Calculated properties

W$_2$Zn$_2$SrBa$_3$O$_{12}$ (space group R3m, #160)
functional: DFT (r2SCAN)
density of states effective mass for electrons: 3.8 m0
effective DOS N$_c$ (T = 300 K): 1.9e+20 cm^-3
E$_{CB2}$ − E$_{CB1}$: 0.21 eV
hole mass: 0.93 m0
m$_{dh}$*: 9.6 m0
N$_V$ (300 K): 7.5e+20 cm^-3

PdSrSi (space group P$\bar{6}$m2, #187)
functional: DFT (r2SCAN)
formation energy from the elements: -0.70 eV atom⁻¹

SnNi$_4$Sc (space group F$\bar{4}$3m, #216), (111)-oriented surface, another cut, no spin
functional: DFT (r2SCAN)
surface energy σ: 1.79 J/m^2

Mn$_3$PS$_8$ (space group R$\bar{3}$m, #166), at 300 K
functional: r2SCAN+rVV10
ω at 50% κ$_{ph}$ accumulation (100 nm grains): 115 1/cm
ω at 90% κ$_{ph}$ accumulation (100 nm grains): 228 1/cm

TaN(100) (Fm$\bar{3}$m)/SrSe(100) (Fm$\bar{3}$m) stack
functional: r2SCAN+rVV10
remark: this method failed a lab check: work of separation
W$_{sep}$: 0.741 J/m^2

AgIrMg$_2$ (space group P4/mmm, #123)
functional: DFT (r2SCAN)
volume-normalised absorption cross-section of a small spherical particle in water over 400–700 nm: 21 μm²/μm³
volume-normalised absorption cross-section of a small spherical particle in water over 700–1350 nm: 4.8 μm²/μm³

LaCa$_5$S$_6$ (space group C2/m, #12)
functional: DFT (r2SCAN)
ρλ product along the least favorable axis: 42.5 ×10⁻¹⁶ Ω m²

PdBaS$_2$ (space group Cmcm, #63), at 600 K
functional: r2SCAN+rVV10
lattice thermal conductivity κ$_L$: 1.0 W m⁻¹ K⁻¹
isotope-pure lattice thermal conductivity (LTC): 1.1 W m⁻¹ K⁻¹
lattice thermal conductivity at a grain size of 100 nm: 0.91 W m⁻¹ K⁻¹
lattice contribution to the thermal diffusivity: 0.65 mm²/s
C$_V$ per unit volume: 1.61 MJ/(m³ K)
heat-capacity-weighted anharmonic phonon linewidth as a percentage of frequency: 5.6

AlAs (aluminum arsenide)
functional: DFT (PBE)
formation energy from the elements: -0.49 eV atom⁻¹
expt.: formation enthalpy = -27.8 kcal/mol (298 K)

forsterite (Mg2SiO4) (space group Pnma), Si on Mg's site, site 4c at 0.22 0.25 0.49, in the growth that favours it most
functional: r2SCAN with HSE06 band edges
remark: further charges may be stable
formation energy (charge +2, Fermi level at VBM): -5.26 eV
formation energy (charge 0, Fermi level at VBM): 4.62 eV

Th$_2$CuAcN$_4$ (space group Cmcm, #63)
functional: DFT (r2SCAN)
mean atomic volume: 16.5 Å³ per atom

RuTi$_3$ (space group Immm, #71)
functional: WC
average DOS within approximately ±0.2 eV of the Fermi level: 1.124 states/eV per atom
⟨v$_F$⟩: 2.589 10⁵ m/s

SnScCuSe$_3$ (space group P2$_1$/m, #11)
functional: DFT (r2SCAN)
B/G ratio: 1.83
longitudinal wave speed c$_L$: 3.60 km s⁻¹
transverse elastic wave velocity v$_t$: 2.02 km s⁻¹
average sound velocity: 2.25 km s⁻¹
Debye temp.: 237 K
glass limit of κ$_{lat}$: 0.53 W m⁻¹ K⁻¹

TlAtCl4 (space group Fddd)
functional: r2SCAN+rVV10
V$_{zz}$(Tl): -4.24 ×10²¹ V/m²
asymmetry parameter η of the Tl EFG tensor: 0.00
V$_{zz}$(At): -423 ×10²¹ V/m²
asymmetry parameter η of the At EFG tensor: 0.01
V$_{zz}$(Cl): 20.1 ×10²¹ V/m²
asymmetry parameter η of the Cl EFG tensor: 0.20

K4Au4SeS3 (space group Pm)
functional: DFT (PBEsol)
polycrystalline shear modulus in the Voigt-Reuss-Hill approximation: 4.77 GPa
Young's modulus (Voigt–Reuss–Hill average): 12.73 GPa
ω$_{max}$(Γ) of the simulation cell: 339.1 1/cm
mixing enthalpy with respect to Pnma KAuS and Pnma KAuSe: 0.910 meV/atom
Poisson's ratio (Voigt–Reuss–Hill average): 0.334
isotropic aggregate V$_P$: 1.962 km s⁻¹

Ni2ScTaO6 (space group R3)
functional: r2SCAN+U
N$_V$ (300 K): 7.9e+20 cm^-3
energy offset ΔE to the next same-spin valence band: 0.00 eV
absolute VBM↑–VBM↓ separation: 0.10 eV